{"formula": "BaZrN2", "sg": "P4/nmm", "xc": "WC", "volume of the unit cell [Å³]": 142.7, "number of formula units Z": 2}
{"formula": "GeNi4Si3", "sg": "Pm, monoclinic", "xc": "PW91", "cell volume V [Å³]": 101.7, "number of atoms in the cell": 8}
{"formula": "CaCu2Ga3", "sg": "P6/mmm", "xc": "DFT-r2SCAN", "unit-cell volume (Z = 1) [Å³]": 99.24, "volume per atom [Å³]": 16.54}
{"formula": "CsNa3O2", "sg": "C2/m, monoclinic", "xc": "DFT-r2SCAN", "unit cell volume (24 atoms) [Å³]": 457.2, "volume per atom [Å³]": 19.05}
{"formula": "ZrTiSb", "sg": "I4/mmm", "xc": "DFT-r2SCAN", "volume of the conventional unit cell [Å³]": 248.0, "number of formula units Z": 4, "volume per atom [Å³]": 20.67}
{"formula": "LiNi2O8Si2Ti", "sg": "Pc, monoclinic", "xc": "r²SCAN+U", "unit cell volume (28 atoms) [Å³]": 285.3}
{"formula": "C2I5Y4", "sg": "C2/m, monoclinic", "xc": "r²SCAN+rVV10", "conventional cell volume (Z = 2) [Å³]": 624.8}
{"formula": "KS2Sb", "sg": "C2/c, monoclinic", "xc": "r²SCAN+rVV10", "conventional cell volume (Z = 8) [Å³]": 848.3}
{"formula": "Ta2NbP", "sg": "Cmcm", "xc": "DFT-r2SCAN", "cell volume V (16 atoms) [Å³]": 262.6}
{"formula": "CdTe2Zn", "sg": "I-42d, tetragonal", "xc": "revPBE+D3(BJ)", "volume of the unit cell (16 atoms) [Å³]": 493.9}
{"formula": "xenotime-type lutetium arsenate", "xc": "DFT-r2SCAN", "unit cell volume (24 atoms) [Å³]": 304.5}
{"formula": "Li2GeP2", "sg": "Fdd2", "xc": "DFT-r2SCAN", "cell volume V (40 atoms) [Å³]": 733.2}
{"formula": "Ag2Al3Co", "sg": "P3m1, trigonal", "xc": "MACE-MPA-0 (machine-learned potential)", "unit-cell volume [Å³]": 91.37, "number of atoms in the cell": 6, "volume per atom [Å³]": 15.23}
{"formula": "C12H14O6", "sg": "C2221, orthorhombic", "xc": "r²SCAN+rVV10", "cell volume [Å³]": 1115, "number of formula units Z": 4, "volume per atom [Å³]": 8.710}
{"formula": "antiperovskite AlCLu3", "sg": "Pm-3m, cubic", "xc": "DFT-r2SCAN", "unit cell volume [Å³]": 105.7, "number of formula units Z": 1, "volume per atom [Å³]": 21.14}
{"formula": "GeSb4Se4", "sg": "P-3m1", "xc": "r²SCAN+D4", "cell volume V (9 atoms) [Å³]": 247.8}
{"formula": "MoW6", "sg": "C2/m, monoclinic", "xc": "WC", "conventional cell volume [Å³]": 220.6, "number of formula units Z": 2, "volume per atom [Å³]": 15.76}
{"formula": "Fe5Ir", "sg": "Cmmm", "xc": "DFT-PBEsol", "unit-cell volume (Z = 2) [Å³]": 141.1}
{"formula": "Ag5Mn", "sg": "Amm2, orthorhombic", "xc": "PET-OMat-S (machine-learned potential)", "remark": "not the ground state", "conventional cell volume [Å³]": 209.5, "number of formula units Z": 2, "volume per atom [Å³]": 17.46}
{"formula": "Mo2O3", "sg": "Fddd", "xc": "r²SCAN+U", "unit-cell volume (Z = 16) [Å³]": 1036}
{"formula": "GaIn", "sg": "Pm-3m, cubic", "xc": "DFT-PBE", "volume of the conventional unit cell [Å³]": 47.40, "number of formula units Z": 1}
{"formula": "AlN2Sc", "sg": "P-4m2, tetragonal", "xc": "MACE-MPA-0+D3(BJ) (machine-learned potential)", "unit cell volume [Å³]": 48.96, "number of formula units Z": 1, "volume per atom [Å³]": 12.24}
{"formula": "AgNiRhW", "sg": "P4mm, tetragonal", "xc": "DFT-PBEsol", "unit cell volume [Å³]": 55.76, "number of atoms in the cell": 4, "volume per atom [Å³]": 13.94}
{"formula": "lithium aluminum disulfide (LiAlS2)", "sg": "P63/mmc, hexagonal", "xc": "PET-OMat-S (machine-learned potential)", "conventional cell volume (Z = 2) [Å³]": 157.7}